crystal  space group  method  result
BaAu2SnBi  #119  r²SCAN+rVV10  5p orbital population per Ba atom (occupied states) 6.0; E_F-referenced center of mass of the occupied Ba 5p partial DOS -13.77 eV; 5d orbital population per Au atom (occupied states) 9.7; E_F-referenced center of mass of the occupied Au 5d partial DOS -4.57 eV; 5s orbital population per Sn atom (occupied states) 1.7; E_F-referenced center of mass of the occupied Sn 5s partial DOS -6.95 eV
MgZr2Zn  Cm  DFT-r2SCAN  4d orbital population per Zr atom (occupied states) 3.5; E_F-referenced center of mass of the occupied Zr 4d partial DOS -1.34 eV; 3d orbital population per Zn atom (occupied states) 9.9; E_F-referenced center of mass of the occupied Zn 3d partial DOS -7.19 eV
Ta3MnRu2  Cmmm  DFT-r2SCAN  5d orbital population per Ta atom (occupied states) 3.9; E_F-referenced center of mass of the occupied Ta 5d partial DOS -3.44 eV; 3d orbital population per Mn atom (occupied states) 6.0; E_F-referenced center of mass of the occupied Mn 3d partial DOS -2.09 eV; 4d orbital population per Ru atom (occupied states) 7.3; E_F-referenced center of mass of the occupied Ru 4d partial DOS -3.72 eV
LaNiSb  #216  DFT-r2SCAN  5s orbital population per Sb atom (occupied states) 1.5; occupied Sb 5s band center relative to the valence band maximum -9.11 eV; 5p orbital population per Sb atom (occupied states) 3.7; occupied Sb 5p band center relative to the valence band maximum -2.51 eV